Li2 O6 Sb1 Ta1 (space group P4/m, #83) by DFT (PBE) -> unit cell volume 115.6 Å³, number of formula units Z 1, volume per atom 11.56 Å³
Ba1 Li2 Se4 Ti1 (space group Fddd, #70) by DFT (PBE) -> unit cell volume 1743 Å³, number of atoms in the cell 64
B2 Cr1 Ta2 (space group P4/mbm, #127) by DFT (r2SCAN) -> unit cell volume (Z = 2) 112.8 Å³, volume per atom 11.28 Å³
Fe1 Sc2 Sn2 Tl4 (space group I4/mmm, #139) by MACE-MPA-0 (machine-learned potential) -> unit cell volume (Z = 2) 442.5 Å³
Ge1 Sc2 Se6 Si1 (space group R3, #146) by r2SCAN+D3(BJ) -> unit cell volume (hexagonal axes) 734.3 Å³, number of formula units Z 3, volume per atom 24.48 Å³
Al1 Mg1 Sn2 Y1 (space group P3m1, #156) by vdW-DF3-opt1 -> unit cell volume (5 atoms) 128.7 Å³
Ni3 Sb2 (space group Ibam, #72) by hybrid DFT (HSE06) -> unit cell volume 309.9 Å³, number of formula units Z 4
Ba3Zr2S4Te3 (space group I4mm) by MACE-MPA-0 (machine-learned potential) -> unit cell volume 776.0 Å³, number of formula units Z 2
Cd1 Cl1 O2 Tl1 (space group C2/m, #12) by hybrid DFT (HSE06) -> unit cell volume (20 atoms) 367.8 Å³
PbSi3Ge4 (space group Amm2) by DFT (PBE) -> unit cell volume 391.7 Å³, number of atoms in the cell 16, volume per atom 24.48 Å³
Si2 Ti1 Zr1 (space group Pmmm, #47) by MACE-MPA-0 (machine-learned potential) -> unit cell volume 66.20 Å³, number of formula units Z 1
Mo1 Nb1 (space group Pm-3m, #221) by DFT (PBE) -> unit cell volume 33.53 Å³, number of formula units Z 1, volume per atom 16.76 Å³
Cs1 Pu1 Se3 Zn1 (space group Cmcm, #63) by r2SCAN+rVV10 -> unit cell volume 738.5 Å³, number of atoms in the cell 24
K1 O6 Te2 Y1 (space group Pnma, #62) by BLYP -> unit cell volume 794.4 Å³, number of atoms in the cell 40, volume per atom 19.86 Å³
Cs1 Cu1 N2 Zr1 (space group P-4m2, #115) by DFT (PBE) -> unit cell volume (5 atoms) 102.6 Å³, volume per atom 20.53 Å³
Al1 B1 Mn1 (space group C2/m, #12) by DFT (r2SCAN) -> unit cell volume 125.0 Å³, number of formula units Z 4
Mn3CrO6 (space group P1) by r2SCAN+U -> unit cell volume (Z = 1) 101.6 Å³
As4 Ba2 Hf1 Rh2 Ti1 (space group C222, #21) by mBEEF -> unit cell volume (20 atoms) 455.2 Å³, volume per atom 22.76 Å³
Cs1 H1 Sn1 (space group Ama2, #40) by hybrid DFT (HSE06) -> unit cell volume (Z = 4) 415.7 Å³, volume per atom 34.64 Å³
Cu1 La2 O6 Sn1 (space group R-3, #148) by DFT (PBE) -> unit cell volume (hexagonal axes, Z = 3) 399.7 Å³, volume per atom 13.32 Å³
Fe1 Li1 S2 (space group Cm, #8) by DFT (r2SCAN) -> unit cell volume 475.0 Å³, number of formula units Z 6
fresnoite-type Sr2TiSi2O8 by rigid-ion Morse (force field) -> unit cell volume (Z = 2) 360.0 Å³
Rh1 V1 (space group Cmcm, #63) by rev-vdW-DF2 -> unit cell volume 215.7 Å³, number of formula units Z 8
Cd1 Cl6 K1 Sb1 (space group P312, #149) by DFT-LDA -> unit cell volume (9 atoms) 253.3 Å³
YMnIn (space group Cmcm) by DFT (r2SCAN) -> unit cell volume 543.1 Å³, number of formula units Z 8
Cd1 Pb1 Se4 Sn2 (space group P2/m, #10) by PET-MAD-S 1.6 (machine-learned potential) -> unit cell volume 214.7 Å³, number of atoms in the cell 8
Ag2 Hf1 Mg1 Te4 (space group I-42m, #121) by PET-MAD-S 1.6 (machine-learned potential) -> unit cell volume 533.7 Å³, number of formula units Z 2
H-type lanthanum disilicate by SCAN -> unit cell volume (Z = 4) 578.2 Å³
Cd1 Hg1 S4 Zn2 (space group R3m, #160) by r2SCAN+D3(BJ)-ATM -> unit cell volume (hexagonal axes) 533.8 Å³, number of formula units Z 3
La7 Nb4 O28 Y5 (space group Pm, #6) by DFT (r2SCAN) -> unit cell volume (44 atoms) 629.2 Å³, volume per atom 14.30 Å³
Cu1 Hf2 Pd1 (space group Fm-3m, #225) by HISS -> unit cell volume 284.2 Å³, number of formula units Z 4, volume per atom 17.76 Å³
Al4 In1 N5 (space group Cmc2_1, #36) by hybrid DFT (HSE06) -> unit cell volume 449.2 Å³, number of formula units Z 4, volume per atom 11.23 Å³